NaOH·H2O in Pbca by r2SCAN+rVV10 => single-layer thickness (outermost atoms, center to center) 4.94 angstrom, interlayer d-spacing of the bulk 5.62 angstrom, shortest interlayer contact 2.02 angstrom
NiPS3 in C2/m by r2SCAN+rVV10 => single-layer thickness (outermost atoms, center to center) 3.07 angstrom, layer strain upon isolation from the bulk 0.0 %, interlayer d-spacing of the bulk 6.34 angstrom, shortest interlayer contact 3.73 angstrom
Ni2PdTe6 in P-31m by r2SCAN+rVV10 => single-layer thickness (outermost atoms, center to center) 2.76 angstrom, layer strain upon isolation from the bulk -2.8 %, interlayer d-spacing of the bulk 5.24 angstrom, shortest interlayer contact 3.34 angstrom
AgMnCl4 in C2/c by r2SCAN+U+rVV10 => single-layer thickness (outermost atoms, center to center) 2.81 angstrom, interlayer d-spacing of the bulk 5.61 angstrom, shortest interlayer contact 3.49 angstrom
Ba6GeO2 in C2/m by r2SCAN+rVV10 => single-layer thickness (outermost atoms, center to center) 5.71 angstrom, interlayer d-spacing of the bulk 8.16 angstrom, shortest interlayer contact 4.00 angstrom